isotropic Eliashberg theory in PBEsol run on TlPb₆S₇ [R3̄, #148] finished: isotropic Eliashberg Tc = 3.3 K
isotropic Eliashberg theory in PBEsol run on TiBeSi [P63/mmc] finished: isotropic Eliashberg Tc = 0.0 K
isotropic Eliashberg theory in PBEsol run on SrCaHg4 [P6/mmm] finished: isotropic Eliashberg Tc = 0.4 K
isotropic Eliashberg theory in PBEsol run on BaSn₃ [P6₃/mmc, #194] finished: isotropic Eliashberg Tc = 1.5 K
isotropic Eliashberg theory in PBEsol run on ThPb [Fm-3m] finished: isotropic Eliashberg Tc = 0.0 K
isotropic Eliashberg theory in PBEsol run on La₃Sb₂Te [Immm, #71] finished: isotropic Eliashberg Tc = 0.0 K
isotropic Eliashberg theory in PBEsol run on LaPdHg [P6̄2m, #189] finished: isotropic Eliashberg Tc = 0.5 K
isotropic Eliashberg theory in PBEsol run on HfTi₂ [P6/mmm, #191] finished: isotropic Eliashberg Tc = 1.1 K